DFT results

Formula	Space group	Case	Theory	Remark	Result
Au3Ag2Ba	Cmcm	-	DFT (r2SCAN)	-	Vzz at the Ba nucleus 5.74 ×10²¹ V/m²; η of the EFG at Ba 0.66; Ba quadrupolar coupling constant CQ (absolute value) 32.7 MHz; Ba NQR frequency ν_NQR (highest line) 17.5 MHz; Vzz at the Ag nucleus -4.41 ×10²¹ V/m²; η of the EFG at Ag 0.85
(10-10) PdTiGe surface	P-62m	a half layer of Pd termination above Ge and, on the other side, a half layer of Pd termination above PdTiGe	DFT (r2SCAN)	-	averaged surface energy E_surf 1.87 J/m2; tensile surface stress averaged over both faces and all in-plane directions 2.4 N/m
Ti6FeS2	P-62m	-	DFT (r2SCAN)	-	Ti–Fe nearest-neighbor distance 2.38 angstrom; Ti–S nearest-neighbor distance 2.56 angstrom
CsCl-type HoHg(100)/monoclinic V2O5(001)	-	-	r2SCAN+rVV10	this method failed a lab check: work of separation	work of interfacial separation 5.70 J/m2